Calculated properties

1. BaSiO3 (P212121, No. 19), T/K = 300: r2SCAN force from third-order IFCs as % of that from second-order IFCs at classical thermal displacements 15
2. VSnCdF6 (P-31c, No. 163): r2SCAN + SOC magnetocrystalline anisotropy constant 0.0082 MJ/m³, spin magnetization 0.25 T
3. Lu2SrO4 (Fd-3m, No. 227): r2SCAN root-mean-square displacement of Sr along one axis at 298 K 0.079 Å, root-mean-square displacement of Lu along one axis at 298 K 0.070 Å, root-mean-square displacement of O along one axis at 298 K 0.081 Å
4. Zn5Rh6Ti (Cmmm, No. 65): r2SCAN reflectance at 450 nm 56 %, reflectance at 550 nm 51 %, reflectance at 633 nm 51 %, reflectance at 650 nm 51 %
5. CdCs2S2 (Ibam, No. 72), -0.8% isotropic strain within the (010) plane: r2SCAN longest Cs–neighbour distance in the first coordination sphere 4.130 Å, strain perpendicular to the (010) plane 0.616 %
6. gray antimony (Sb), +2.25% shear deformation between [1-100] and [0001]: LDA (VWN) DOS within ~0.2 eV of EF 0.073 states/eV per atom
7. Be2K2Rb4O5 (C2/m, No. 12): r2SCAN ΔE_hull 7 meV per atom, E_coh 3.82 eV atom⁻¹, mass per unit volume 3.58 g/cc
8. SnZn2SiP4 (I-4, No. 82), aluminum on the tin site (Al(Sn)), under the most favorable growth conditions for the defect: r2SCAN with HSE06 band edges formation energy with the Fermi level at midgap -0.06 eV
9. zinc-blende CdS: r2SCAN (remark: signs depend on the cell's orientation) electronic term of the EO tensor element r41 -2.17 pm/V
10. Sn4AuIr3La2 (P-4m2, No. 115): r2SCAN Ir–Sn nearest-neighbor distance 2.57 Å, Au–Sn nearest-neighbor distance 2.70 Å, La–Ir nearest-neighbor distance 3.48 Å
11. CuAuIn (Imma): PBEsol ΔEf -0.05 eV atom⁻¹
12. ZnCd2Hg2Te5 (I-4m2, No. 119): r2SCAN+rVV10 volume per atom 33.4 Å³ per atom
13. (110) stannite-type SnCdCu2Te4 surface, Cu2Te2 termination above CdSnTe2 and, on the other side, CdSnTe2 termination above Cu2Te2: r2SCAN+rVV10 surface energy averaged over both terminations 0.50 J m-2, average of the principal surface stresses (mean of both faces, tension positive) 0.6 N/m
14. GaPdMg2Ba (P4/mmm, No. 123): r2SCAN small-sphere absorption in water over the 400–700 nm range 15 μm²/μm³, small-sphere absorption in water over the 700–1350 nm range 6.5 μm²/μm³
15. D019 WIr3 (P63/mmc): r2SCAN vibrational free energy at 50 K 28 meV per atom, vibrational free energy at 100 K 25 meV per atom, vibrational free energy at 200 K 6 meV per atom, vibrational free energy at 298 K -24 meV per atom, vibrational free energy at 600 K -159 meV per atom, vibrational free energy at 1000 K -397 meV per atom
16. CrFeBi2O6 (P21, No. 4): r2SCAN volume per atom 12.0 Å³ per atom
17. Ga5La10Br4 (I4/mcm, No. 140): r2SCAN+rVV10 ρλ along the worst axis 104 ×10⁻¹⁶ Ω m², spin polarization of the current -7 %
18. Sc8Si5C (I-4, No. 82): r2SCAN lowest q = 0 optical phonon frequency ν_opt (minus sign if imaginary) 64.99 cm-1
19. 2H-WSe2, interstitial zinc atom (Zn(i)): HSE06 (remark: further charges may be stable) zero-phonon line (ZPL) for hole capture at q = 0 0.90 eV, E_rel (h⁺ capture at q = 0) 0.02 eV, PL peak position for radiative hole capture by the 0 charge state 0.87 eV, free-to-bound emission linewidth at room temperature (hole capture in charge state 0) 0.08 eV
20. Y4Ga2Sn5 (P2/m): r2SCAN reflectance at 450 nm 55 %, reflectance at 550 nm 55 %, reflectance at 633 nm 57 %, reflectance at 650 nm 58 %
21. NaCoC2O6 (R-3, No. 148): HSE06 calculated Eg^dir 4.23 eV
22. La2MgPtO6 (R-3): r2SCAN electron effective mass in the ab plane 2.0 m₀, electron effective mass along the c axis 1.6 m₀
23. PdCs2As (Cmcm, No. 63): r2SCAN+rVV10 total magnetic moment per atom 0.14 μB/atom
24. NiSr6Ba8 (R-3, No. 148): r2SCAN mean Bader effective charge QB of Ba 0.49 e, mean Bader effective charge QB of Sr -0.34 e, mean Bader effective charge QB of Ni -1.87 e